Calculated properties

Ba₃MgH₈ (P6₃mc) by r²SCAN -> in-plane electron effective mass m*_ab 0.61 mₑ, electron effective mass along [001] 0.76 mₑ
FeCrTeO₆ (P4₂nm) by r2SCAN+U -> in-plane electron effective mass m*_ab 2.0 mₑ, electron effective mass along [001] 6.9 mₑ
In₂TeS₅ (P1) by r2SCAN+rVV10 -> m_e* at 46° from the (100) plane normal 0.54 mₑ, electron mass 11° off the ab-plane normal 0.99 mₑ, electron mass 29° off the a-axis 7.2 mₑ
C22H16Cl2N6O4 (P-1) by r2SCAN+rVV10 -> electron m* (∥ a) 6.8 mₑ
RbZnAuSe₂ (Cmme) by r2SCAN+rVV10 -> electron effective mass m_e* along the b direction 0.26 mₑ, electron m* (∥ a) 0.41 mₑ, electron effective mass along [001] 0.57 mₑ
AgReO4 (Pmn21) by r²SCAN -> electron effective mass along [001] 2.1 mₑ, electron effective mass m_e* along the b direction 2.1 mₑ, electron m* (∥ a) 8.4 mₑ
Ta₃TeBr₄Cl₃ (P3m1) by r2SCAN+rVV10 -> in-plane electron effective mass m*_ab 5.3 mₑ, electron effective mass along [001] 1.2 mₑ
Cu2MgSiSe2S2 (C2) by r²SCAN -> electron effective mass m_e* along the b direction 0.22 mₑ, electron effective mass m_e* at 19° from c 0.23 mₑ, m_e* at 19° from the (100) plane normal 0.25 mₑ
Ta₉VO₂₅ (I4̄) by r²SCAN -> in-plane electron effective mass m*_ab 27 mₑ, electron effective mass along [001] 0.95 mₑ
Ra2MnB6O12 (R-3) by r2SCAN+U -> in-plane electron effective mass m*_ab 0.54 mₑ, electron effective mass along [001] 0.37 mₑ
MgMnP₄O₁₂ (C2/c) by r2SCAN+U -> m_e* along [101] 0.50 mₑ, electron effective mass m_e* along the b direction 0.53 mₑ, m_e* (10° from [101̄]) 0.57 mₑ
KY2NbO6 (C2/m) by r²SCAN -> electron effective mass m_e* along the b direction 2.1 mₑ, electron mass 4° off the ab-plane normal 15 mₑ, electron mass 4° off the a-axis 34 mₑ
AgC₃O₅N₅ (P2₁/c) by r²SCAN -> electron effective mass m_e* along the b direction 3.2 mₑ
Rb₂PdF₆ (P6₃mc) by r²SCAN -> in-plane electron effective mass m*_ab 6.0 mₑ
K₂Ag₂NpSe₄ (C2/m) by r2SCAN+rVV10 -> electron effective mass m_e* along the b direction 4.9 mₑ, m_e* at 5° from the (100) plane normal 5.6 mₑ, electron effective mass m_e* at 5° from c 18 mₑ
chalcopyrite ZnSnAs₂ (I4̄2d) by r2SCAN+rVV10 -> in-plane electron effective mass m*_ab 0.034 mₑ, electron effective mass along [001] 0.036 mₑ
Sb₂(PO₄)₃ (R3̄) by r²SCAN -> in-plane electron effective mass m*_ab 1.8 mₑ, electron effective mass along [001] 2.3 mₑ
CsNaMg₂Bi₂ (P4mm) by r2SCAN+rVV10 -> in-plane electron effective mass m*_ab 0.091 mₑ, electron effective mass along [001] 0.16 mₑ
Fr2Sr2BiSb (P4mm) by r2SCAN+rVV10 -> in-plane electron effective mass m*_ab 0.18 mₑ, electron effective mass along [001] 0.20 mₑ
PbAsO2F (Cmcm) by r²SCAN -> electron effective mass along [001] 0.35 mₑ, electron m* (∥ a) 0.42 mₑ, electron effective mass m_e* along the b direction 2.0 mₑ
C₁₆H₁₄NPS₂ (Pc) by r2SCAN+rVV10 -> m_e* (14° from [101]) 9.0 mₑ, electron effective mass m_e* along the b direction 18 mₑ, m_e* (10° from [101̄]) 23 mₑ
InGa₂Te₃ (C2/m) by r2SCAN+rVV10 -> electron effective mass m_e* along the b direction 0.18 mₑ, electron mass 2° off the a-axis 0.31 mₑ, electron mass 2° off the ab-plane normal 1.0 mₑ
C₁₅H₁₅AsMoO₃Si (P1̄) by r2SCAN+rVV10 -> electron m* (∥ a) 4.2 mₑ
KAgY₂F₈ (Pmmm) by r²SCAN -> electron effective mass m_e* along the b direction 0.64 mₑ, electron m* (∥ a) 0.73 mₑ, electron effective mass along [001] 0.96 mₑ
rhombohedral NdAl₃(BO₃)₄ by r²SCAN -> in-plane electron effective mass m*_ab 6.5 mₑ, electron effective mass along [001] 1.4 mₑ
Li₄Ca₃Mn₂N₆ (C2/m) by r²SCAN -> m_e* (2° from [101̄]) 0.44 mₑ, electron effective mass m_e* along the b direction 4.2 mₑ, m_e* (4° from [101]) 11 mₑ
Rb2SmHoSe4 (P2/m) by r2SCAN+rVV10 -> electron effective mass m_e* along the b direction 0.46 mₑ, electron m* (∥ a) 0.51 mₑ, m_e* (⊥ ab) 0.72 mₑ
Nb2RhIrSn2 (Pm) by r²SCAN -> electron effective mass m_e* along the b direction 0.26 mₑ, electron effective mass perpendicular to that direction 0.27 mₑ
K₄I₃Cl (Cmmm) by r2SCAN+rVV10 -> electron m* (∥ a) 0.37 mₑ, electron effective mass m_e* along the b direction 0.38 mₑ, electron effective mass along [001] 0.39 mₑ
C₁₀H₈I₃N₂Sb (P1̄) by r2SCAN+rVV10 -> m_e* (9° from [11̄0]) 1.9 mₑ, m_e* (29° from [110]) 2.2 mₑ, electron mass 14° off the ab-plane normal 3.1 mₑ
Bi₂ZnCoO₆ (R3) by r2SCAN+U -> in-plane electron effective mass m*_ab 1.7 mₑ, electron effective mass along [001] 0.93 mₑ
RbScO₂ (R3̄m) by r²SCAN -> in-plane electron effective mass m*_ab 0.59 mₑ, electron effective mass along [001] 0.77 mₑ